Computed values

| Compound | Symmetry | System | Functional | Remark | Result |
|---|---|---|---|---|---|
| HfO2 | Pca21 | Fe interstitial | r2SCAN with HSE06 band edges | further charges may be stable | zero-phonon line (ZPL) for electron capture at q = +3 4.04 eV; dFC (electron capture, initial charge state +3) 0.88 eV; mean phonon energy ħω for electron capture at q = +3 69 meV; lower-bound estimate of the Huang–Rhys parameter S for electron trapping in charge state +3 12.8; luminescence peak if a centre of charge +3 captures an electron radiatively 3.17 eV |
| LiGaO2 (011) | Pnma | - | r2SCAN+rVV10 | - | surface energy 1.50 J/m² |
| In5SnSb3Te | C2221 | - | hybrid DFT (HSE06) | - | computed Eg^dir 0.34 eV; computed electronic band gap Eg with SOC included 0.11 eV |
| CoCr2Se3S | Cm | - | r2SCAN and HSE06 | - | wavenumber of the highest-lying longitudinal polar phonon 346 1/cm |
| BaZn(BO3)F | P-6 | self-trapped electron | DFT (r2SCAN) | no self-trapped carrier was found | EST 0.00 eV |
| Ca2MnCrO6 | P-1 | - | hybrid DFT (HSE06) | - | computed Eg^dir 2.06 eV |
| Ta6WAl | Pm-3 | - | DFT (r2SCAN) | - | mean Bader effective charge QB of Ta 0.22 e; mean Bader effective charge QB of W -1.25 e; mean Bader effective charge QB of Al -0.05 e |
| C17H17FO2 | P-1 | - | r2SCAN+rVV10 | - | elastic constant C11 30.2 GPa; elastic constant C12 8.4 GPa; elastic constant C13 6.7 GPa; elastic constant C22 36.5 GPa; elastic constant C23 7.1 GPa; elastic constant C33 16.5 GPa |
| Bi2GeO5 (111) | Cmc21 | - | DFT (r2SCAN) | - | surface energy 0.87 J/m² |
| baddeleyite (ZrO2) | - | defect pair of a Zr vacancy and Ta at the Zr position | hybrid DFT (HSE06) | the host may rearrange around Ta_Zr–v_Zr(0); the host may rearrange around v_Zr(0); v_Zr can rearrange into a lower defect | binding energy (energy released on pairing) for neutral defects 3.07 eV |
| Sn2P2Se6 | P21/c | F at the Se position, Wyckoff site 4e at 0.1, 0.19, 0.94, growth conditions giving the lowest defect formation energy | r2SCAN+rVV10 with HSE06 band edges | further charges may be stable | defect formation energy at the valence band maximum (q = +1) -0.03 eV; defect formation energy at the valence band maximum (q = -1) 1.66 eV |
| Ti2Fe2Zn | Immm | - | DFT (r2SCAN) | - | volumetric mass density 6.34 g/cm^3 |